Q: What does r²SCAN+U give for FePaF6 (Immm)?
A: The Fe local moment is 3.50 μ_B and the Pa local moment is 0.81 μ_B.